* Re4Si7 in No. 8: HSE06+SOC intrinsic electrical conductivity in the most conductive direction divided by the relaxation time at 300 K 0.017 ×10¹⁸ per Ω m s, intrinsic electrical conductivity in the most conductive direction divided by the relaxation time at 600 K 0.54 ×10¹⁸ per Ω m s, intrinsic electrical conductivity in the most conductive direction divided by the relaxation time at 900 K 2.0 ×10¹⁸ per Ω m s, undoped σ/τ along the second-best conducting axis at 300 K 0.011 ×10¹⁸ per Ω m s, undoped σ/τ along the second-best conducting axis at 600 K 0.42 ×10¹⁸ per Ω m s, undoped σ/τ along the second-best conducting axis at 900 K 1.9 ×10¹⁸ per Ω m s
* half-Heusler NbIrSn: r²SCAN+SOC (remark: The undoped crystal's own electrons and holes change the coefficient by 10 μV/K or more up to 10¹⁸ per cm³ at 600 K and up to 10¹⁹ at 900 K, and the second set's often at heavier doping and lower temperature too. Those values, of which some even have their sign reversed, hang on the gap, and on giving electrons and holes the same relaxation time. HSE06 gives these bands a gap of 1.24 eV) electrical conductivity per relaxation time σ/τ of the undoped material at 600 K 0.0053 ×10¹⁸ per Ω m s, electrical conductivity per relaxation time σ/τ of the undoped material at 900 K 0.14 ×10¹⁸ per Ω m s
* MoAlB MAB phase: HSE06+SOC intrinsic c-axis conductivity normalised by the relaxation time τ at 300 K 190 ×10¹⁸ per Ω m s, intrinsic c-axis conductivity normalised by the relaxation time τ at 600 K 190 ×10¹⁸ per Ω m s, intrinsic c-axis conductivity normalised by the relaxation time τ at 900 K 190 ×10¹⁸ per Ω m s
* BiMgTeO6 in P-31c: HSE06+SOC electrical conductivity per relaxation time σ/τ of the undoped material at 300 K 110 ×10¹⁸ per Ω m s, electrical conductivity per relaxation time σ/τ of the undoped material at 600 K 130 ×10¹⁸ per Ω m s, electrical conductivity per relaxation time σ/τ of the undoped material at 900 K 140 ×10¹⁸ per Ω m s
* Zr2Pt2AlSb in No. 122: HSE06+SOC ratio of a-axis electrical conductivity to relaxation time at 900 K without doping 0.0033 ×10¹⁸ per Ω m s, intrinsic c-axis conductivity normalised by the relaxation time τ at 900 K 0.0025 ×10¹⁸ per Ω m s
* InAlS2 in C2/c: r²SCAN+SOC (remark: The undoped crystal's own electrons and holes change the coefficient by 10 μV/K or more up to 10¹⁸ per cm³ at 600 K and up to 10¹⁹ at 900 K, and the second set's often at heavier doping and lower temperature too. Those values hang on the gap, and on giving electrons and holes the same relaxation time. r2SCAN usually makes a gap too narrow. HSE06 gives these bands a gap of 0.92 eV) electrical conductivity per relaxation time σ/τ of the undoped material at 600 K 0.014 ×10¹⁸ per Ω m s, electrical conductivity per relaxation time σ/τ of the undoped material at 900 K 0.22 ×10¹⁸ per Ω m s
* YCuO3 in No. 57: r²SCAN+SOC (remark: The undoped crystal's own electrons and holes change the coefficient by 10 μV/K or more up to 10¹⁸ per cm³ at 900 K, and the second set's often at heavier doping and lower temperature too. Those values hang on the gap, and on giving electrons and holes the same relaxation time. r2SCAN usually makes a gap too narrow) ratio of a-axis electrical conductivity to relaxation time at 900 K without doping 0.0020 ×10¹⁸ per Ω m s, undoped electrical conductivity over relaxation time along the b axis at 900 K 0.0024 ×10¹⁸ per Ω m s, intrinsic c-axis conductivity normalised by the relaxation time τ at 900 K 0.011 ×10¹⁸ per Ω m s
* HgZnSe2 in No. 31: r²SCAN+SOC (remark: The undoped crystal's own electrons and holes change the coefficient by 10 μV/K or more up to 10¹⁹ per cm³ at 600 K and up to 10¹⁹ at 900 K, and the second set's often at heavier doping and lower temperature too. Those values, of which some even have their sign reversed, hang on the gap, and on giving electrons and holes the same relaxation time. r2SCAN usually makes a gap too narrow) electrical conductivity per relaxation time σ/τ of the undoped material at 600 K 0.15 ×10¹⁸ per Ω m s, electrical conductivity per relaxation time σ/τ of the undoped material at 900 K 0.67 ×10¹⁸ per Ω m s
* germanium selenide in No. 166: r²SCAN+SOC (remark: The undoped crystal's own electrons and holes change the coefficient by 10 μV/K or more up to 10¹⁹ per cm³ at 300 K, up to 10²⁰ at 600 K and up to 10²⁰ at 900 K, and the second set's often at heavier doping and lower temperature too. Those values, of which some even have their sign reversed, hang on the gap, and on giving electrons and holes the same relaxation time. r2SCAN usually makes a gap too narrow. HSE06 gives these bands a gap of 0.23 eV) electrical conductivity per relaxation time σ/τ of the undoped material at 300 K 0.41 ×10¹⁸ per Ω m s, electrical conductivity per relaxation time σ/τ of the undoped material at 600 K 2.8 ×10¹⁸ per Ω m s, electrical conductivity per relaxation time σ/τ of the undoped material at 900 K 6.8 ×10¹⁸ per Ω m s
* Bi3AsS6 in No. 36: r²SCAN+SOC (remark: The undoped crystal's own electrons and holes change the coefficient by 10 μV/K or more up to 10¹⁸ per cm³ at 900 K, and the second set's often at heavier doping and lower temperature too. Those values hang on the gap, and on giving electrons and holes the same relaxation time. r2SCAN usually makes a gap too narrow. HSE06 gives these bands a gap of 1.38 eV) ratio of a-axis electrical conductivity to relaxation time at 600 K without doping 0.00027 ×10¹⁸ per Ω m s, ratio of a-axis electrical conductivity to relaxation time at 900 K without doping 0.014 ×10¹⁸ per Ω m s, undoped electrical conductivity over relaxation time along the b axis at 600 K 0.00043 ×10¹⁸ per Ω m s, undoped electrical conductivity over relaxation time along the b axis at 900 K 0.021 ×10¹⁸ per Ω m s, intrinsic c-axis conductivity normalised by the relaxation time τ at 600 K 0.00049 ×10¹⁸ per Ω m s, intrinsic c-axis conductivity normalised by the relaxation time τ at 900 K 0.024 ×10¹⁸ per Ω m s
* ScTaS4 in P2/m: r²SCAN+SOC (remark: The undoped crystal's own electrons and holes change the coefficient by 10 μV/K or more up to 10¹⁸ per cm³ at 300 K, up to 10¹⁹ at 600 K and up to 10²⁰ at 900 K, and the second set's often at heavier doping and lower temperature too. Those values, of which some even have their sign reversed, hang on the gap, and on giving electrons and holes the same relaxation time. r2SCAN usually makes a gap too narrow. HSE06 gives these bands a gap of 0.70 eV) smallest eigenvalue of the σ/τ tensor at zero doping and 300 K 0.0024 ×10¹⁸ per Ω m s, smallest eigenvalue of the σ/τ tensor at zero doping and 600 K 0.16 ×10¹⁸ per Ω m s, smallest eigenvalue of the σ/τ tensor at zero doping and 900 K 0.94 ×10¹⁸ per Ω m s
* AgScSnS4 in No. 74: HSE06+SOC ratio of a-axis electrical conductivity to relaxation time at 600 K without doping 0.00071 ×10¹⁸ per Ω m s, ratio of a-axis electrical conductivity to relaxation time at 900 K without doping 0.026 ×10¹⁸ per Ω m s, undoped electrical conductivity over relaxation time along the b axis at 600 K 0.00082 ×10¹⁸ per Ω m s, undoped electrical conductivity over relaxation time along the b axis at 900 K 0.028 ×10¹⁸ per Ω m s, intrinsic c-axis conductivity normalised by the relaxation time τ at 600 K 0.00070 ×10¹⁸ per Ω m s, intrinsic c-axis conductivity normalised by the relaxation time τ at 900 K 0.025 ×10¹⁸ per Ω m s